Simulation summary

- Rh<sub>2</sub>AgB [R3m, no. 160]: r²SCAN E_above_hull 82 meV per atom, E<sub>coh</sub> 5.14 eV/atom, electronic density of states at the Fermi level N(E<sub>F</sub>) 0.49 per eV per atom, unenhanced Sommerfeld coefficient γ 4.64 mJ/(mol K²), ρ 10.31 g cm⁻³
- GaIrO4 [I41md]: r²SCAN E_above_hull 0.0 meV per atom, E<sub>coh</sub> 4.91 eV/atom, electronic density of states at the Fermi level N(E<sub>F</sub>) 0.13 per eV per atom, unenhanced Sommerfeld coefficient γ 1.80 mJ/(mol K²), ρ 8.75 g cm⁻³, E<sub>form</sub> (SOC) -1.371 eV/atom
- Co<sub>4</sub>Ni<sub>3</sub>(0001) surface [P6<sub>3</sub>/m, no. 176], 5.9 Å film: PBEsol+DMFT γ 191.17 mJ/(mol K²)
- SrIr2Ga2B [P4/mmm]: r²SCAN E_above_hull 81 meV per atom, E<sub>coh</sub> 5.23 eV/atom, electronic density of states at the Fermi level N(E<sub>F</sub>) 0.48 per eV per atom, unenhanced Sommerfeld coefficient γ 6.72 mJ/(mol K²), ρ 10.21 g cm⁻³, E<sub>form</sub> (SOC) -0.560 eV/atom
- CoPt(101) surface [P4/nmm, no. 129], 10.0 Å film: PBEsol+DMFT γ 55.62 mJ/(mol K²)
- amorphous Zn<sub>11.1</sub>Sn<sub>10.7</sub>Zr<sub>8.4</sub>Al<sub>8.1</sub>O<sub>61.6</sub>: r2SCAN+rVV10 (remark: a learned potential made the glass) phonon entropy at room temperature 2.30 k_B per atom, zero-point vibrational energy 70.3 meV per atom
- Ca<sub>3</sub>Cd<sub>2</sub>In [Cmmm, no. 65]: r²SCAN E_above_hull 4 meV per atom, E<sub>coh</sub> 2.25 eV/atom, electronic density of states at the Fermi level N(E<sub>F</sub>) 0.54 per eV per atom, unenhanced Sommerfeld coefficient γ 7.62 mJ/(mol K²), ρ 4.55 g cm⁻³
- ZrO2 [P42/nmc]: GGA-PBEsol frequency of the lowest Γ-point optical mode (negative values denote imaginary frequencies) 117.5 cm^-1, orientation-averaged linear thermal expansion coefficient α<sub>L</sub>(300 K) 10.29 ×10⁻⁶ K⁻¹, in-plane (⊥ c) coefficient of linear thermal expansion at room temperature 8.940 ×10⁻⁶ K⁻¹, linear thermal expansion coefficient parallel to the c axis at room temperature 13.00 ×10⁻⁶ K⁻¹, overall Grueneisen parameter (T = 300 K) 2.017, isobaric heat capacity C<sub>p</sub> at room temperature 57.96 J/(mol K); vs experiment: linear thermal expansion coefficient = 10 10⁻⁶/K (tetragonal, ceramic, yttria-stabilised (Y-TZP)), linear thermal expansion coefficient = 10 10⁻⁶/K (tetragonal (Y-TZP), ceramic, yttria-stabilised), linear thermal expansion coefficient = 11.4 10⁻⁶/K (tetragonal, along c, yttria-stabilised), heat capacity = 51.6 J/(mol K) (tetragonal, ceramic, 298 K)
- PdPt14Sb [Cmmm]: r²SCAN E_above_hull 18 meV per atom, E<sub>coh</sub> 5.45 eV/atom, electronic density of states at the Fermi level N(E<sub>F</sub>) 1.05 per eV per atom, unenhanced Sommerfeld coefficient γ 39.4 mJ/(mol K²), ρ 19.5 g cm⁻³, E<sub>form</sub> (SOC) -0.045 eV/atom
- NaEuTlSn [F-43m]: r²SCAN E_above_hull 24 meV per atom, E<sub>coh</sub> 2.61 eV/atom, electronic density of states at the Fermi level N(E<sub>F</sub>) 0.12 per eV per atom, unenhanced Sommerfeld coefficient γ 1.12 mJ/(mol K²), ρ 7.23 g cm⁻³, E<sub>form</sub> (SOC) -0.476 eV/atom
- Mo2AsP [Pmm2]: PBEsol+DMFT γ 4.496 mJ/(mol K²)
- Sc2TiS4 [Cmmm], on the lattice of Sc2HfS4: PBEsol+DMFT γ 20.706 mJ/(mol K²)
- W3MoSe6S2 [P3m1]: r2SCAN+rVV10 lattice vibrational entropy at 50 K 26 J/(mol K), lattice vibrational entropy at 100 K 95 J/(mol K), lattice vibrational entropy at 200 K 233 J/(mol K), lattice vibrational entropy at 298 K 336 J/(mol K), lattice vibrational entropy at 600 K 534 J/(mol K), lattice vibrational entropy at 1000 K 684 J/(mol K)
- Hf<sub>3</sub>SiN [Cmcm, no. 63]: r²SCAN E_above_hull 0.0 meV per atom, E<sub>coh</sub> 6.96 eV/atom, electronic density of states at the Fermi level N(E<sub>F</sub>) 0.40 per eV per atom, unenhanced Sommerfeld coefficient γ 4.70 mJ/(mol K²), ρ 12.13 g cm⁻³, E<sub>form</sub> (SOC) -1.249 eV/atom
- RuRh3 [Pmmm]: r²SCAN frequency of the lowest Γ-point optical mode (negative values denote imaginary frequencies) 148.2 cm^-1, orientation-averaged linear thermal expansion coefficient α<sub>L</sub>(300 K) 7.913 ×10⁻⁶ K⁻¹, overall Grueneisen parameter (T = 300 K) 2.397, isobaric heat capacity C<sub>p</sub> at room temperature 98.72 J/(mol K), entropy at 298.15 K 124.80 J/(mol K)
- Nb2CH [P3m1]: r2SCAN, harmonic, at constant volume harmonic vibrational heat capacity at 298 K calculated with r2SCAN 61.6 J/(mol K)